First-principles data

formula; space group; case; theory; result
HfZr2TiTe8; No. 10; Br incorporated on the Te sublattice (next to 1 Ti and 2 Zr), 1/16 substitution; r2SCAN+D3(BJ); "lattice constant a 6.717 Å; unit-cell parameter b 7.844 Å; lattice parameter c 6.803 Å; mean distance between the dopant and its 3 nearest neighbours 2.842 Å; ΔV_atom/V_atom 0.053 %"
YBi3O6; Ia-3; -; HSE; "theoretical direct gap Eg^dir 3.67 eV; density ρ 8.22 g/cm3; E_compound − E_competing phases 113 meV per atom"
Mg2VO3; No. 164; -; r2SCAN+U; heat of formation -2.74 eV per atom
Ti3AgC; Pm-3m; -; r²SCAN; "unscreened free-electron (Drude) plasma energy 2.77 eV; lowest plasmon frequency 14.34 eV; solar absorptivity of the opaque material 48 %; T_vis of a 10 nm film 18 %; mean ε2 over 800–2500 nm (interband only, no Drude term) 20"
La2Ag6Zn3; No. 189; -; r²SCAN; "⟨V_Bader⟩(La) 24.0 Å³; ⟨V_Bader⟩(Ag) 21.8 Å³; ⟨V_Bader⟩(Zn) 17.9 Å³"
Fe2VSn; No. 225; (111) surface, a half-occupied layer of Sn termination above Fe; r²SCAN; specific surface energy 1.85 J m-2
TaWC; No. 156; -; r²SCAN; heat of formation -0.36 eV per atom
Mg7Au2Ga; No. 156; -; r²SCAN; "volume-normalised absorption cross-section of a small spherical particle in water over 400–700 nm 13 μm²/μm³; volume-normalised absorption cross-section of a small spherical particle in water over 700–1350 nm 5.2 μm²/μm³"
CaSn4Te5; No. 139; -; Boltzmann equation in r2SCAN+rVV10; "off-diagonal fraction κOD/κL at 300 K (BTE, r2SCAN) 19.38 %; κL,max/κL,min at 300 K (r2SCAN, BTE) 2.06; minimum over directions of the lattice thermal conductivity κl at 300 K from r2SCAN Boltzmann transport 0.84 W/m·K; mean phonon Γ/ω at 300 K (r2SCAN BTE) 6.56 %; direction-averaged lattice contribution to the thermal conductivity at 300 K from Boltzmann transport theory at the r2SCAN level 1.43 W/m·K"
Li2NiCoF6; No. 146; -; r2SCAN+U; "magnetic moment on the nickel atom -1.74 μB; magnetic moment on the cobalt atom 2.63 μB"
AlNb0.65Ta0.35O4; C2/m; random alloy; HSE; theoretical band gap 5.22 eV
Au3Cu2In; No. 187; -; r²SCAN; lowest optical phonon frequency at Γ (imaginary shown as negative) 32.70 cm⁻¹
Zn4B6O12Te; No. 217; -; r²SCAN; electric field gradient Vzz at Te 0.00 ×10²¹ V/m²
MgPd4Ga2Al; R-3m; -; r²SCAN; "Im ε_inter at ħω = 0.5 eV 48; Im ε_inter at ħω = 0.75 eV 18; Im ε_inter at ħω = 1 eV 6.0; Im ε_inter at ħω = 1.25 eV 2.8; Im ε_inter at ħω = 1.5 eV 1.7; Im ε_inter at ħω = 2 eV 1.9"
Sr2GeSe2S2; No. 40; -; r2SCAN and r2SCAN+rVV10; "largest linear electro-optic coefficient 3.22 pm/V; (n³r)_max 37.8 pm/V; largest electro-optic n³r normalised to the permittivity along the field 3.69 pm/V"
NaBiPaS4; No. 74; -; r2SCAN+rVV10; "b-axis electron effective mass 5.0 m_e; c-axis electron effective mass 5.0 m_e; electron effective mass along a 12 m_e"